Q: What does r2SCAN+rVV10 give for orthorhombic NiLa₂Sb (Amm2)?
A: The density of states within about 0.2 eV of the Fermi energy is 0.882 states/eV per atom and the mean Fermi velocity ⟨vF⟩ is 2.247 10⁵ m/s.

Task: estimate the DFT (r2SCAN) result for β-Cd₂O₃H₃Cl.
Answer: DOS effective mass md* of the conduction band 0.38 mₑ, conduction band effective density of states Nc at room temperature 5.9e+18 cm^-3, energy difference between the first and second conduction bands 1.90 eV, mh* 2.6 mₑ, hole density-of-states effective mass 2.6 mₑ and 300 K effective density of valence-band states NV 1.1e+20 cm^-3

Q: What does DFT (r2SCAN) give for orthorhombic HfY₃N₄ (Cmmm)?
A: The Y-projected mean phonon frequency is 199 1/cm, the Hf-projected mean phonon frequency is 130 1/cm and the N-projected mean phonon frequency is 439 1/cm.

Task: estimate the r2SCAN+rVV10 result for monoclinic IrGdCl₆ (C2).
Answer: in-plane effective mass of holes 3.8 mₑ, hole density-of-states effective mass 4.3 mₑ, 300 K effective density of valence-band states NV 2.2e+20 cm^-3, separation of the two highest valence bands in the VBM spin channel 0.14 eV and energy distance to the opposite-spin VBM 0.03 eV

Q: What does hybrid DFT (HSE06) give for Cl_O in orthorhombic V₂O₅ (Cmcm) (crystallographic site 8f, atomic coordinates (0, 0.04, 0.12))?
A: The charge-state transition level (1+/0) referenced to the VBM is 2.63 eV and the charge-state transition level (1+/0) under the CBM is 1.08 eV.

Task: estimate the r2SCAN+rVV10 result for orthorhombic SnO (Cmce).
Answer: largest component of the Pockels tensor 0.00 pm/V, largest product of the cubed refractive index and the Pockels coefficient 0.00 pm/V and largest n³r divided by the dielectric constant along the field 0.00 pm/V

Task: estimate the PBEsol+DMFT at 600 K with a fixed double counting result for tetragonal TiAlN₂ (P4/mmm) (double counting: fixed, bands: pbesol, kelvin: 600).
Answer: relative DMFT spectral weight of the magnetic ions at the poorer gap edge (taken as 0 for no gap or a gap set by a wide band) 0.00 %

Q: What does r2SCAN+rVV10 give for orthorhombic PdRbCs₂O₂ (Pnnm)?
A: The DOS effective mass md* of the conduction band is 11 mₑ, the conduction band effective density of states Nc at room temperature is 9.7e+20 cm^-3, the energy separation to the next conduction band of the same spin is 0.00 eV, the mh* is 7.1 mₑ, the hole density-of-states effective mass is 9.1 mₑ and the 300 K effective density of valence-band states NV is 6.9e+20 cm^-3.

Task: estimate the HSE12 result for YCuSTe (R-3m).
Answer: computed direct band gap 2.524 eV, hole conductivity effective mass (directional harmonic mean) 0.447 mₑ, C11 95.10 GPa, C12 55.86 GPa, C13 45.41 GPa and C33 103.4 GPa

Q: What does DFT (r2SCAN) give for orthorhombic WTiInN₂ (Amm2)?
A: The density is 8.94 g/cm³, the E_coh is 5.84 eV atom⁻¹ and the density of states at the Fermi level is 0.32 per eV per atom.

Q: What does r2SCAN+rVV10 shifted to the HSE06 gap give for monoclinic C₅H₁₁NO₂S (C2/c)?
A: The refractive index at 589 nm in a direction 31° from the a axis is 1.65, the index of refraction for b-polarized light (589 nm) is 1.65 and the refractive index at 589 nm at 28° to the c axis is 1.70.

Task: estimate the hybrid DFT (HSE06) result for monoclinic VCaCsO₄ (P2₁/m).
Answer: computed band gap Eg 5.64 eV